Calculated properties

According to HSE06, 78.8SiO2–13.3Y2O3–7.9La2O3 glass (mol%) (remark: a learned potential made the glass) has a computed bandgap with tail states of 5.825 eV.
According to r2SCAN, Gd2Al (space group Pnma) has a plasma frequency of 2.33 eV, a Fermi velocity vF (rms) of 2.70 ×10⁵ m/s, a product of resistivity and mean free path of 26.7 ×10⁻¹⁶ Ω m², a smallest intraband plasma frequency of 2.26 eV, a max. plasma freq. of 2.44 eV and a ρ0λ along the best axis of 25.0 ×10⁻¹⁶ Ω m².
According to ωB97X, ordered RbAgSe₀.₅Te₀.₅ (space group #187) ((10-10) biaxial strain, ε = -1%) has a computed VBM–CBM gap of 4.7 eV.
According to r2SCAN, AgFeCr4Se8 (space group F-43m) has a G of 28.2 GPa, a Young's modulus (Y) of 75.1 GPa, a Poisson ratio of 0.33, a mass per unit volume of 5.60 g cm⁻³, a bulk modulus B of 74.2 GPa and an A^U of 0.12.
At the r2SCAN level, SrMn₂S₄ (space group #43) shows a G of 20.7 GPa, a Young's modulus (Y) of 54.6 GPa, a Poisson ratio of 0.32, a mass per unit volume of 3.51 g cm⁻³, a bulk modulus B of 49.7 GPa and an A^U of 0.40.
According to r²SCAN with spin–orbit coupling, SmCdGa (space group #189) (remark: The undoped crystal's own electrons and holes change the coefficient by 10 μV/K or more up to 10²⁰ per cm³ at 300 K, up to 10²¹ at 600 K and up to 10²¹ at 900 K, and the second set's often at heavier doping and lower temperature too. Those values, of which some even have their sign reversed, hang on the overlap, and on giving electrons and holes the same relaxation time. r2SCAN can close a real gap. In the DFT code and without spin-orbit coupling, HSE06 gives these bands no gap) has a Sa (undoped, 300 K) of -4 uV/K, a Sa (undoped, 600 K) of -17 uV/K, a Sa (undoped, 900 K) of -27 uV/K, an intrinsic c-axis thermopower at room temperature of -24 uV/K, an intrinsic c-axis thermopower at 600 K of -31 uV/K and an intrinsic c-axis thermopower at 900 K of -22 uV/K.
According to r2SCAN, BaAgAu2Sn (space group I-4m2) has an average QTAIM atomic volume of Ba of 26.5 Å^3, an average QTAIM atomic volume of Ag of 21.4 Å^3, an average QTAIM atomic volume of Au of 27.1 Å^3 and an average QTAIM atomic volume of Sn of 24.3 Å^3.
According to a dielectric-dependent hybrid with spin–orbit coupling, the β-Al₁.₅In₀.₂₅Ga₀.₂₅O₃/β-Ga₀.₅Al₁.₅O₃ heterojunction (substrate: β-AlGaO₃(−201)) (remark: this method failed a lab check: barrier for holes) has a valence band offset (β-Al1.5In0.25Ga0.25O3 relative to β-Ga0.5Al1.5O3) of 0.289 eV.
According to HSE06, a random alloy of Ti0.95Hf0.05O2 (space group Pbca) has an energy gap Eg from the VBM to the CB valley at k ≈ (0.32, 0.04, 0) of 4.06 eV.
At the r2SCAN level, ScMgIn₂ (space group #123) shows a plasma frequency of 4.95 eV, a Fermi velocity vF (rms) of 8.12 ×10⁵ m/s, a product of resistivity and mean free path of 16.9 ×10⁻¹⁶ Ω m², a smallest intraband plasma frequency of 4.93 eV, a max. plasma freq. of 5.00 eV and a ρ0λ along the best axis of 16.6 ×10⁻¹⁶ Ω m².
At the HSE06 with spin–orbit coupling level, hole carriers in Ca₃ZnGe₅O₁₄ (space group #150) (remark: The holes are so heavy that they may hop rather than move in bands, which the calculation assumes) shows a peak τ-scaled power factor σS²/τ at room temperature of 15 ×10¹⁰ W/(m K² s), a peak τ-scaled power factor σS²/τ at 600 K of 17 ×10¹⁰ W/(m K² s) and a peak τ-scaled power factor σS²/τ at 900 K of 16 ×10¹⁰ W/(m K² s).
At the r²SCAN+rVV10 with dielectric-dependent hybrid r²SCAN band edges level, the AlAs (100)/GaAs (100) interface, lattice match 2 (remark: this method missed its lab check) shows a conduction band offset (AlAs relative to GaAs) of 0.25 eV. Experimentally, the interface of GaAs with AlAs has a conduction band offset of 0.29 eV (AlAs's edge is the higher, 300 K).
According to r2SCAN, Ag₂HPO₄ (space group #151) has a hull distance of 4 meV atom⁻¹, a cohesive energy of 4.21 eV/atom and a mass per unit volume of 5.21 g cm⁻³.
According to r²SCAN with HSE06 band edges, Ge(P) in MgP₂ (space group #96) (crystallographic site 8b, atomic coordinates (0.2, 0.72, 0.44)) has an unpaired-electron count n_unp at a net charge of +1 of 0.00, an unpaired-electron count n_unp at a net charge of 0 of 1 and an unpaired-electron count n_unp at a net charge of -1 of 0.00.
According to r2SCAN, Ca₂Cu₄GaGe₃ (space group #115) has a n(Cu 3d) per atom summed over filled states of 9.7, a copper 3d band centre (filled states only, Fermi level at zero) of -3.44 eV, a n(Ga 4s) per atom summed over filled states of 1.4, a gallium 4s band centre (filled states only, Fermi level at zero) of -6.35 eV, a n(Ga 4p) per atom summed over filled states of 2.5 and a gallium 4p band centre (filled states only, Fermi level at zero) of -3.28 eV.
At the r2SCAN level, Yb₂Cu₂In (space group #127) (remark: One compound that might be among its lowest competing phases, Yb28In11 (structure by analogy, space group Imm2, with 39 atoms in its primitive cell), went uncalculated, so the energy above the hull may be too low) shows a hull distance of 19 meV atom⁻¹.